CaAuGa [P-6m2, No. 187] / r²SCAN / magnitude of the Ga quadrupole coupling constant: 48.3 MHz / highest nuclear quadrupole resonance frequency of gallium: 24.2 MHz
Cs2KTlF6 [C2/m, No. 12] / r²SCAN / magnitude of the K quadrupole coupling constant: 0.296 MHz / highest nuclear quadrupole resonance frequency of potassium: 0.162 MHz / electric field gradient Vzz at Tl: 0.35 ×10²¹ V/m² / EFG asymmetry parameter η at the Tl site: 0.53
KCuSe [P63/mmc, No. 194] / r²SCAN / magnitude of the Cu quadrupole coupling constant: 61.8 MHz / highest nuclear quadrupole resonance frequency of copper: 30.9 MHz / electric field gradient Vzz at Se: -9.04 ×10²¹ V/m² / EFG asymmetry parameter η at the Se site: 0.00
Fr6Po2O [P-3m1, No. 164] / r²SCAN+rVV10 / magnitude of the O quadrupole coupling constant: 0.769 MHz / highest nuclear quadrupole resonance frequency of oxygen: 0.231 MHz
RbLaMo2O8 [P4/nnc, No. 126] / r²SCAN / magnitude of the La quadrupole coupling constant: 37.7 MHz / highest nuclear quadrupole resonance frequency of lanthanum: 8.09 MHz / electric field gradient Vzz at Mo: -4.86 ×10²¹ V/m² / EFG asymmetry parameter η at the Mo site: 0.00 / magnitude of the Mo quadrupole coupling constant: 2.58 MHz / highest nuclear quadrupole resonance frequency of molybdenum: 0.775 MHz
ZnBeSe2 [Pmn21, No. 31] / r²SCAN / magnitude of the Be quadrupole coupling constant: 0.067 MHz / highest nuclear quadrupole resonance frequency of beryllium: 0.035 MHz
Y4ZnSe2S [P2/m, No. 10] / r²SCAN / magnitude of the S quadrupole coupling constant: 2.14 MHz / highest nuclear quadrupole resonance frequency of sulfur: 1.22 MHz
LaZnInSe3 [P21/m, No. 11] / r²SCAN+rVV10 / magnitude of the Zn quadrupole coupling constant: 6.70 MHz / highest nuclear quadrupole resonance frequency of zinc: 1.98 MHz / electric field gradient Vzz at In: -5.70 ×10²¹ V/m² / EFG asymmetry parameter η at the In site: 0.89 / magnitude of the In quadrupole coupling constant: 106 MHz / highest nuclear quadrupole resonance frequency of indium: 16.5 MHz
MgZrTi2N [P4/mmm, No. 123] / r²SCAN / magnitude of the Zr quadrupole coupling constant: 49.1 MHz / highest nuclear quadrupole resonance frequency of zirconium: 14.7 MHz / electric field gradient Vzz at Ti: -8.36 ×10²¹ V/m² / EFG asymmetry parameter η at the Ti site: 0.19 / magnitude of the Ti quadrupole coupling constant: 49.9 MHz / highest nuclear quadrupole resonance frequency of titanium: 10.7 MHz
Ba2Ni(BO3)2 [R-3m, No. 166] / r²SCAN+U / magnitude of the Ni quadrupole coupling constant: 1.14 MHz / highest nuclear quadrupole resonance frequency of nickel: 0.573 MHz / electric field gradient Vzz at B: 2.60 ×10²¹ V/m² / EFG asymmetry parameter η at the B site: 0.00 / magnitude of the B quadrupole coupling constant: 2.56 MHz / highest nuclear quadrupole resonance frequency of boron: 1.28 MHz
Cs2SeBr2Cl4 [I4/mmm] / r²SCAN+rVV10 / magnitude of the Cl quadrupole coupling constant: 42.4 MHz / highest nuclear quadrupole resonance frequency of chlorine: 21.2 MHz
SrCo2Ga [P63/mmc, No. 194] / r²SCAN / magnitude of the Co quadrupole coupling constant: 20.6 MHz / highest nuclear quadrupole resonance frequency of cobalt: 4.42 MHz / electric field gradient Vzz at Ga: 14.5 ×10²¹ V/m² / EFG asymmetry parameter η at the Ga site: 0.00 / magnitude of the Ga quadrupole coupling constant: 60.1 MHz / highest nuclear quadrupole resonance frequency of gallium: 30.1 MHz
CaLaRh4Ge4 [P4/mmm] / r²SCAN / magnitude of the La quadrupole coupling constant: 39.4 MHz / highest nuclear quadrupole resonance frequency of lanthanum: 8.45 MHz / electric field gradient Vzz at Rh: -1.69 ×10²¹ V/m² / EFG asymmetry parameter η at the Rh site: 0.35
CsMgPuS3 [Cmcm, No. 63] / r²SCAN+rVV10 / magnitude of the Mg quadrupole coupling constant: 7.40 MHz / highest nuclear quadrupole resonance frequency of magnesium: 2.13 MHz
BaSrMg2In2 [P-3m1, No. 164] / r²SCAN / magnitude of the Sr quadrupole coupling constant: 13.9 MHz / highest nuclear quadrupole resonance frequency of strontium: 2.32 MHz / electric field gradient Vzz at Mg: 1.54 ×10²¹ V/m² / EFG asymmetry parameter η at the Mg site: 0.00 / magnitude of the Mg quadrupole coupling constant: 7.42 MHz / highest nuclear quadrupole resonance frequency of magnesium: 2.22 MHz
Ni(IO3)2·2H2O [Pbca] / r²SCAN+rVV10 / magnitude of the I quadrupole coupling constant: 877 MHz / highest nuclear quadrupole resonance frequency of iodine: 263 MHz
Ba2SrAu6 [P6/mmm, No. 191] / r²SCAN / magnitude of the Sr quadrupole coupling constant: 5.72 MHz / highest nuclear quadrupole resonance frequency of strontium: 0.954 MHz
RbCu2SbBr6 [R-3, No. 148] / r²SCAN+rVV10 / magnitude of the Cu quadrupole coupling constant: 47.3 MHz / highest nuclear quadrupole resonance frequency of copper: 23.6 MHz / electric field gradient Vzz at Sb: -1.35 ×10²¹ V/m² / EFG asymmetry parameter η at the Sb site: 0.00 / magnitude of the Sb quadrupole coupling constant: 17.7 MHz / highest nuclear quadrupole resonance frequency of antimony: 5.30 MHz
Sr2Mg6Zn [C2/m] / r²SCAN / magnitude of the Zn quadrupole coupling constant: 7.32 MHz / highest nuclear quadrupole resonance frequency of zinc: 2.19 MHz
Cr6AlSn [R-3, No. 148] / r²SCAN / magnitude of the Al quadrupole coupling constant: 5.58 MHz / highest nuclear quadrupole resonance frequency of aluminum: 1.67 MHz / electric field gradient Vzz at Sn: 6.59 ×10²¹ V/m² / EFG asymmetry parameter η at the Sn site: 0.00
C6H16N6NiS2 [P-1, No. 2] / r²SCAN+rVV10 / magnitude of the S quadrupole coupling constant: 31.4 MHz / highest nuclear quadrupole resonance frequency of sulfur: 16.1 MHz
Pd4Cu3In [P4/mmm, No. 123] / r²SCAN / magnitude of the In quadrupole coupling constant: 35.4 MHz / highest nuclear quadrupole resonance frequency of indium: 5.90 MHz
La2MgCBi [P4/mmm] / r²SCAN+rVV10 / magnitude of the Bi quadrupole coupling constant: 305 MHz / highest nuclear quadrupole resonance frequency of bismuth: 50.9 MHz
Nb3Al2N [P4132, No. 213] / r²SCAN / magnitude of the Al quadrupole coupling constant: 3.80 MHz / highest nuclear quadrupole resonance frequency of aluminum: 1.14 MHz / electric field gradient Vzz at N: -0.93 ×10²¹ V/m² / EFG asymmetry parameter η at the N site: 0.00 / magnitude of the N quadrupole coupling constant: 0.461 MHz / highest nuclear quadrupole resonance frequency of nitrogen: 0.346 MHz